HfZrSnC (P63mc); DFT (r2SCAN); E above hull 8 meV atom⁻¹; cohesive energy 6.59 eV/atom; total DOS at the Fermi energy 0.39 per eV per atom; band-structure Sommerfeld coefficient γ$_{band}$ 3.72 mJ/(mol K²); ρ$_{calc}$ 9.39 g/cm³; formation energy with SOC -0.858 eV/atom
Mg6In5Sb (P2/m); DFT (r2SCAN); E above hull 77 meV atom⁻¹; cohesive energy 2.20 eV/atom; total DOS at the Fermi energy 0.38 per eV per atom; band-structure Sommerfeld coefficient γ$_{band}$ 10.7 mJ/(mol K²); ρ$_{calc}$ 5.07 g/cm³; formation energy with SOC -0.136 eV/atom